Calculated properties

compound, space group, case, experiment, theory, result
SrCaSi, "Pnma, no. 62", element: Sr, -, "a learned potential, harmonic, on a structure that the potential relaxed and DFT didn't", "ω_upper/ω_lower of the lowest phonon gap (MLIP, 1 if none) 1; MLIP zero-point energy E_ZPE 28.3 meV atom⁻¹; harmonic lattice entropy at 298 K from ML force field phonons 107.1 J/(mol K); strontium phonon band centre from a machine-learned interatomic potential 103 cm⁻¹; rms displacement of Sr along one axis at 298 K from a machine-learned potential 0.112 Å"
KNbW2Se6, P-62m, -, -, "PET-MAD, harmonic, on a structure that the potential relaxed and DFT didn't", "ω_upper/ω_lower of the lowest phonon gap (MLIP, 1 if none) 1.15; MLIP zero-point energy E_ZPE 32.4 meV atom⁻¹; harmonic lattice entropy at 298 K from ML force field phonons 331 J/(mol K)"
Li4AgI5, I-4, -, -, "a learned potential, harmonic, on a structure that the potential relaxed and DFT didn't", "ω_upper/ω_lower of the lowest phonon gap (MLIP, 1 if none) 1.14; MLIP zero-point energy E_ZPE 28.6 meV atom⁻¹; harmonic lattice entropy at 298 K from ML force field phonons 429 J/(mol K)"
YBiCu2S4, "P3m1, no. 156", -, -, "PET-MAD, harmonic (on a structure that the potential relaxed and DFT didn't)", "ω_upper/ω_lower of the lowest phonon gap (MLIP, 1 if none) 1; MLIP zero-point energy E_ZPE 30.5 meV atom⁻¹; harmonic lattice entropy at 298 K from ML force field phonons 286.4 J/(mol K); lattice specific heat C_v at 298 K (harmonic phonons, ML potential) 187.2 J/(mol K)"
Y3Cu3Sb4, "I-43d, no. 220", element: Sb, -, "a learned potential, harmonic, on a structure that the potential relaxed and DFT didn't", "ω_upper/ω_lower of the lowest phonon gap (MLIP, 1 if none) 1; MLIP zero-point energy E_ZPE 26.1 meV atom⁻¹; harmonic lattice entropy at 298 K from ML force field phonons 367 J/(mol K); antimony phonon band centre from a machine-learned interatomic potential 129 cm⁻¹; rms displacement of Sb along one axis at 298 K from a machine-learned potential 0.074 Å"
TcP2, "Pnnm, no. 58", -, -, "PET-MAD, harmonic (on a structure that the potential relaxed and DFT didn't)", "ω_upper/ω_lower of the lowest phonon gap (MLIP, 1 if none) 1.16; MLIP zero-point energy E_ZPE 46.0 meV atom⁻¹; harmonic lattice entropy at 298 K from ML force field phonons 72.0 J/(mol K); lattice specific heat C_v at 298 K (harmonic phonons, ML potential) 65.7 J/(mol K)"
Fe7O10, P-1, -, -, "PET-OMat, harmonic, on a structure that the potential relaxed and DFT didn't", "ω_upper/ω_lower of the lowest phonon gap (MLIP, 1 if none) 1; MLIP zero-point energy E_ZPE 62.8 meV atom⁻¹; harmonic lattice entropy at 298 K from ML force field phonons 314 J/(mol K)"
Na2NiCl6, "P2_1/c, no. 14", element: Na, -, "a learned potential, harmonic, on a structure that the potential relaxed and DFT didn't", "ω_upper/ω_lower of the lowest phonon gap (MLIP, 1 if none) 1.18; MLIP zero-point energy E_ZPE 33.5 meV atom⁻¹; harmonic lattice entropy at 298 K from ML force field phonons 304.2 J/(mol K); sodium phonon band centre from a machine-learned interatomic potential 126 cm⁻¹; rms displacement of Na along one axis at 298 K from a machine-learned potential 0.189 Å"
RbCu3Se2, "R-3m, no. 166", element: Cu, -, "PET-OMAD, harmonic (on a structure that the potential relaxed and DFT didn't)", "ω_upper/ω_lower of the lowest phonon gap (MLIP, 1 if none) 1.04; MLIP zero-point energy E_ZPE 24.3 meV atom⁻¹; harmonic lattice entropy at 298 K from ML force field phonons 254.4 J/(mol K); lattice specific heat C_v at 298 K (harmonic phonons, ML potential) 142.8 J/(mol K); copper phonon band centre from a machine-learned interatomic potential 140 cm⁻¹; rms displacement of Cu along one axis at 298 K from a machine-learned potential 0.146 Å"
Li2MoAgB4, "P-6m2, no. 187", -, -, "PET-MAD, harmonic (on a structure that the potential relaxed and DFT didn't)", "ω_upper/ω_lower of the lowest phonon gap (MLIP, 1 if none) 1.25; MLIP zero-point energy E_ZPE 84.1 meV atom⁻¹; harmonic lattice entropy at 298 K from ML force field phonons 132.8 J/(mol K); lattice specific heat C_v at 298 K (harmonic phonons, ML potential) 133.6 J/(mol K)"
Zr2As3Se, P4mm, -, -, "a learned potential, harmonic, on a structure that the potential relaxed and DFT didn't", "ω_upper/ω_lower of the lowest phonon gap (MLIP, 1 if none) 1; MLIP zero-point energy E_ZPE 31.4 meV atom⁻¹; harmonic lattice entropy at 298 K from ML force field phonons 191.4 J/(mol K)"
Lu5ScGa10O24, "I-4c2, no. 120", -, -, "a learned potential, harmonic, on a structure that the potential relaxed and DFT didn't", "ω_upper/ω_lower of the lowest phonon gap (MLIP, 1 if none) 1.01; MLIP zero-point energy E_ZPE 69.9 meV atom⁻¹; harmonic lattice entropy at 298 K from ML force field phonons 732 J/(mol K)"
CsKAu2S4, P4/mnc, element: K, -, "PET-MAD, harmonic, on a structure that the potential relaxed and DFT didn't", "ω_upper/ω_lower of the lowest phonon gap (MLIP, 1 if none) 1.4; MLIP zero-point energy E_ZPE 31.1 meV atom⁻¹; harmonic lattice entropy at 298 K from ML force field phonons 302.4 J/(mol K); potassium phonon band centre from a machine-learned interatomic potential 84 cm⁻¹; average spring constant of potassium atoms from a machine-learned force field (MLFF) 18 N/m; rms displacement of K along one axis at 0 K from a machine-learned potential 0.0748 Å"
CuAuBe2, "Fm-3m, no. 225", element: Au, -, "a learned potential, harmonic, on a structure that the potential relaxed and DFT didn't", "ω_upper/ω_lower of the lowest phonon gap (MLIP, 1 if none) 1.06; MLIP zero-point energy E_ZPE 46.0 meV atom⁻¹; harmonic lattice entropy at 298 K from ML force field phonons 112.4 J/(mol K); gold phonon band centre from a machine-learned interatomic potential 88 cm⁻¹; rms displacement of Au along one axis at 298 K from a machine-learned potential 0.085 Å"
ThCl2F2, "C2/m, no. 12", -, -, "PET-MAD, harmonic, on a structure that the potential relaxed and DFT didn't", "ω_upper/ω_lower of the lowest phonon gap (MLIP, 1 if none) 1; MLIP zero-point energy E_ZPE 38.1 meV atom⁻¹; harmonic lattice entropy at 298 K from ML force field phonons 155.5 J/(mol K)"
Na2GaAlSi2, "P-6m2, no. 187", -, -, "PET-MAD, harmonic (on a structure that the potential relaxed and DFT didn't)", "ω_upper/ω_lower of the lowest phonon gap (MLIP, 1 if none) 1; MLIP zero-point energy E_ZPE 37.7 meV atom⁻¹; harmonic lattice entropy at 298 K from ML force field phonons 186.6 J/(mol K); lattice specific heat C_v at 298 K (harmonic phonons, ML potential) 135.6 J/(mol K)"
PdAsH, "Imma, no. 74", -, -, "PET-OMAD, harmonic (on a structure that the potential relaxed and DFT didn't)", "ω_upper/ω_lower of the lowest phonon gap (MLIP, 1 if none) 1.86; MLIP zero-point energy E_ZPE 60.0 meV atom⁻¹; harmonic lattice entropy at 298 K from ML force field phonons 78.3 J/(mol K); lattice specific heat C_v at 298 K (harmonic phonons, ML potential) 59.1 J/(mol K)"
Li2YBiI6, "P2_1/m, no. 11", -, -, "PET-MAD, harmonic (on a structure that the potential relaxed and DFT didn't)", "ω_upper/ω_lower of the lowest phonon gap (MLIP, 1 if none) 1.09; MLIP zero-point energy E_ZPE 19.6 meV atom⁻¹; harmonic lattice entropy at 298 K from ML force field phonons 493 J/(mol K); lattice specific heat C_v at 298 K (harmonic phonons, ML potential) 241 J/(mol K)"
Cs2Ti3O7, P-421m, -, -, "a learned potential, harmonic, on a structure that the potential relaxed and DFT didn't", "ω_upper/ω_lower of the lowest phonon gap (MLIP, 1 if none) 1.35; MLIP zero-point energy E_ZPE 63.1 meV atom⁻¹; harmonic lattice entropy at 298 K from ML force field phonons 308 J/(mol K)"
CuHgSCl, "P2/m, no. 10", -, -, "PET-MAD, harmonic, on a structure that the potential relaxed and DFT didn't", "ω_upper/ω_lower of the lowest phonon gap (MLIP, 1 if none) 1.06; MLIP zero-point energy E_ZPE 27.4 meV atom⁻¹; harmonic lattice entropy at 298 K from ML force field phonons 167.6 J/(mol K)"
SrHgSeS, "Cm, no. 8", element: Sr, -, "PET-MAD, harmonic (on a structure that the potential relaxed and DFT didn't)", "ω_upper/ω_lower of the lowest phonon gap (MLIP, 1 if none) 1.08; MLIP zero-point energy E_ZPE 24.6 meV atom⁻¹; harmonic lattice entropy at 298 K from ML force field phonons 173.6 J/(mol K); lattice specific heat C_v at 298 K (harmonic phonons, ML potential) 95.2 J/(mol K); strontium phonon band centre from a machine-learned interatomic potential 110 cm⁻¹"
calcium metasilicate (CaSiO3), "Cmcm, no. 63", -, "CaSiO3 (β, wollastonite, triclinic, P-1): standard entropy = 82 J/(mol K) (298 K)", "a learned potential, harmonic, on a structure that the potential relaxed and DFT didn't", "ω_upper/ω_lower of the lowest phonon gap (MLIP, 1 if none) 1.02; MLIP zero-point energy E_ZPE 85.3 meV atom⁻¹; harmonic lattice entropy at 298 K from ML force field phonons 85.5 J/(mol K)"
Hf2PdGe2, "I4/mmm, no. 139", element: Ge, -, "a learned potential, harmonic, on a structure that the potential relaxed and DFT didn't", "ω_upper/ω_lower of the lowest phonon gap (MLIP, 1 if none) 1; MLIP zero-point energy E_ZPE 24.4 meV atom⁻¹; harmonic lattice entropy at 298 K from ML force field phonons 203.0 J/(mol K); germanium phonon band centre from a machine-learned interatomic potential 193 cm⁻¹; rms displacement of Ge along one axis at 298 K from a machine-learned potential 0.079 Å"
Cs2NaSbS4, I-42m, -, -, "a learned potential, harmonic, on a structure that the potential relaxed and DFT didn't", "ω_upper/ω_lower of the lowest phonon gap (MLIP, 1 if none) 1.21; MLIP zero-point energy E_ZPE 29.6 meV atom⁻¹; harmonic lattice entropy at 298 K from ML force field phonons 314.4 J/(mol K)"